Computed values

According to DFT-r2SCAN, Hf2FeSrN4 (space group Cmcm, orthorhombic) has an EFG Vzz (Sr) of -5.17 ×10²¹ V/m², an asymmetry parameter of the electric field gradient at Sr of 0.04, a magnitude of CQ(Sr) of 38.1 MHz, a highest Sr NQR frequency of 6.35 MHz, an EFG Vzz (Fe) of 4.68 ×10²¹ V/m² and an asymmetry parameter of the electric field gradient at Fe of 0.39.
According to DFT-r2SCAN, GaCo8 (space group I4/mmm, tetragonal) has an EFG Vzz (Ga) of -0.28 ×10²¹ V/m², an asymmetry parameter of the electric field gradient at Ga of 0.00, a magnitude of CQ(Ga) of 1.17 MHz and a highest Ga NQR frequency of 0.585 MHz.
According to DFT-r2SCAN, LaYSc4 (space group Cmcm) has an EFG Vzz (La) of 16.8 ×10²¹ V/m², a magnitude of CQ(La) of 83.7 MHz, a highest La NQR frequency of 17.9 MHz, an EFG Vzz (Y) of 9.06 ×10²¹ V/m² and an asymmetry parameter of the electric field gradient at Y of 0.07.
At the DFT-r2SCAN level, IrRhSrP2 (space group I-4m2, tetragonal) shows an EFG Vzz (Sr) of -1.99 ×10²¹ V/m², an asymmetry parameter of the electric field gradient at Sr of 0.00, a magnitude of CQ(Sr) of 14.7 MHz, a highest Sr NQR frequency of 2.44 MHz, an EFG Vzz (P) of -2.89 ×10²¹ V/m² and an asymmetry parameter of the electric field gradient at P of 0.11.
According to DFT-r2SCAN, Y3Si2S8At (space group C2/c, monoclinic) has an EFG Vzz (Si) of -1.10 ×10²¹ V/m², an asymmetry parameter of the electric field gradient at Si of 0.29, an EFG Vzz (At) of -55.8 ×10²¹ V/m² and an asymmetry parameter of the electric field gradient at At of 0.19.
At the DFT-r2SCAN level, Ca2TiSn2O8 (space group C2/m) shows an EFG Vzz (Ca) of -2.41 ×10²¹ V/m², an asymmetry parameter of the electric field gradient at Ca of 0.55, a magnitude of CQ(Ca) of 2.37 MHz, a highest Ca NQR frequency of 0.492 MHz, an EFG Vzz (Ti) of 3.58 ×10²¹ V/m² and an asymmetry parameter of the electric field gradient at Ti of 0.77.
At the DFT-r2SCAN level, Y2SiS5 (space group P21/c) shows an EFG Vzz (Si) of -2.22 ×10²¹ V/m² and an asymmetry parameter of the electric field gradient at Si of 0.83.
According to DFT-r2SCAN, Al4AuY (space group Cmcm, orthorhombic) has an EFG Vzz (Y) of 4.58 ×10²¹ V/m² and an asymmetry parameter of the electric field gradient at Y of 0.20.